{"compound": "CN₄Nb₃Ti₂", "space_group": "P6̄m2", "system": "neutral Nb vacancy (site 2 of 2), 40-site supercell, all Δμ = 0 relative to the elemental phases", "method": "PBEsol", "E_f [eV]": 3.84}
{"compound": "HfZrSbAs", "space_group": "P-3m1", "system": "neutral Sb interstitial, 32-atom cell, from the pure elements", "method": "SOGGA11", "remark": "doubtful: it includes the strain energy of another functional's geometry", "E_f [eV]": 5.10}
{"compound": "Fe₂GaIr", "space_group": "F4̄3m", "system": "neutral Fe vacancy, μ_Fe at the Fe-rich limit", "method": "r2SCAN", "E_f [eV]": 0.10}
{"compound": "Bi₃S₆Sc", "space_group": "R3̄", "system": "neutral Bi vacancy, μ_Bi at the Bi-rich limit", "method": "r2SCAN+rVV10", "E_f [eV]": 3.34}
{"compound": "Nb4AlC2P", "space_group": "P-6m2", "system": "neutral C-on-P antisite, 32-atom cell, from the pure elements", "method": "MACE-MPA-0 (machine-learned potential)", "E_f [eV]": 2.26}
{"compound": "Al₃MgSr", "space_group": "I4̄m2", "system": "neutral Al vacancy (4-fold site), 45-site supercell, all Δμ = 0 relative to the elemental phases", "method": "r2SCAN", "E_f [eV]": 2.09}
{"compound": "chromium aluminum carbide MAX phase", "system": "neutral Al vacancy, μ_Al at the Al-rich limit", "method": "r2SCAN", "E_f [eV]": 2.70}
{"compound": "CaLiO₉P₃", "space_group": "P1̄", "system": "neutral O vacancy, Wyckoff 2i, x = 0.48, y = 0.24, z = 0.58, oxygen-rich growth", "method": "r2SCAN", "E_f [eV]": 4.27}
{"compound": "P₂S₇Zr", "space_group": "Fddd", "system": "neutral S vacancy, 32h site at (0.09, 0.34, 0.73), S-rich conditions", "method": "r2SCAN+rVV10", "E_f [eV]": 1.21}
{"compound": "Ba₃NiO₄", "space_group": "R3̄", "system": "neutral O vacancy, 18f (0.0, 0.77, 0.25), under oxygen-rich growth conditions", "method": "r2SCAN+U", "E_f [eV]": 4.02}
{"compound": "BrCsO₄", "space_group": "I4₁/amd", "system": "neutral Br vacancy, 24-site supercell, all Δμ = 0 relative to the elemental phases", "method": "LDA", "remark": "doubtful: it includes the strain energy of another functional's geometry", "E_f [eV]": 1.25}
{"compound": "Ca₂Ga₃HfPt₄", "space_group": "P4̄m2", "system": "neutral Hf self-interstitial, 30-site supercell, all Δμ = 0 relative to the elemental phases", "method": "PBEsol", "E_f [eV]": 2.35}
{"compound": "NbIr", "space_group": "P4/mmm", "system": "neutral Nb vacancy, Nb-rich", "method": "r2SCAN", "E_f [eV]": 2.54}
{"compound": "C₃HfTi₅", "space_group": "C2/m", "system": "neutral Hf vacancy, 36-site supercell, all Δμ = 0 relative to the elemental phases", "method": "HSE06", "remark": "doubtful: it includes the strain energy of another functional's geometry", "E_f [eV]": 5.22}
{"compound": "HfSe₈TaZr₂", "space_group": "C2/m", "system": "neutral Se vacancy (site 1 of 4), 24-site supercell, all Δμ = 0 relative to the elemental phases", "method": "MACE-MPA-0 (machine-learned potential)", "remark": "doubtful: it includes the strain energy of another functional's geometry", "E_f [eV]": 3.21}
{"compound": "AgAsCaO₄", "space_group": "Cmcm", "system": "neutral As-on-Ag antisite defect, 28-site supercell, all Δμ = 0 relative to the elemental phases", "method": "SevenNet-0+D3(BJ) (machine-learned potential)", "E_f [eV]": 1.38}
{"compound": "Ge₂SnTe₃", "space_group": "Cm", "system": "neutral Te vacancy (site 1 of 6), 36-site supercell, all Δμ = 0 relative to the elemental phases", "method": "r2SCAN", "E_f [eV]": 1.75}
{"compound": "Ag₂Ca", "space_group": "Imma", "system": "neutral Ag vacancy, supercell of 24 atoms, under silver-rich conditions", "method": "PBEsol", "E_f [eV]": 0.65}
{"compound": "Ba₂Se₄Si", "space_group": "P2₁/m", "system": "neutral Ba vacancy, 2e (0.3, 0.25, 0.58), Ba-rich environment", "method": "r2SCAN+rVV10", "E_f [eV]": 7.20}
{"compound": "PtPdSn4", "space_group": "P4/mmm", "system": "neutral Pd interstitial, 24-atom cell, from the pure elements", "method": "MACE-MPA-0 (machine-learned potential)", "E_f [eV]": 0.10}
{"compound": "Cl₅Cs₂Ni", "space_group": "I4mm", "system": "neutral Cl vacancy (site 1 of 2), 32-site supercell, all Δμ = 0 relative to the elemental phases", "method": "PBEsol", "E_f [eV]": 0.72}
{"compound": "Al₄Ga₂N₃P₃", "space_group": "Cm", "system": "neutral P-on-Ga antisite defect (4-fold site), 24-site supercell, all Δμ = 0 relative to the elemental phases", "method": "r2SCAN+D3(BJ)", "E_f [eV]": 2.36}
{"compound": "Ba₂NaO₉Ta₃", "space_group": "P3̄m1", "system": "neutral O vacancy (5-fold site), 30-site supercell, all Δμ = 0 relative to the elemental phases", "method": "HSE06", "remark": "doubtful: it includes the strain energy of another functional's geometry", "E_f [eV]": 6.79}
{"compound": "CdIn₂O₆Sn", "space_group": "R3", "system": "neutral Cd-on-In antisite defect (site 2 of 2), 30-site supercell, all Δμ = 0 relative to the elemental phases", "method": "LDA", "remark": "doubtful: it includes the strain energy of another functional's geometry", "E_f [eV]": 3.02}